Simulation summary

r2SCAN meta-GGA run on sodium lithium copper chloride Na3Li4Cu2Cl11 (P-1, no. 2) finished: density = 2.36 g/cm³, energy above competing phases = 46 meV/atom, cohesive energy = 3.22 eV/atom
r2SCAN meta-GGA run on uranium tungsten oxide UWO4 (P2/c, no. 13) finished: density = 10.50 g/cm³, cohesive energy = 6.82 eV/atom